First-principles data

Mg2ScGe [P4/mmm, No. 123] / PET-OMat-S (machine-learned potential) / unit cell volume 79.32 Å³ / number of atoms in the cell 4 / volume per atom 19.83 Å³
Mg2ZnSSe2 [P3m1] / r²SCAN+rVV10+SOC / unit cell volume (12 atoms) 284.0 Å³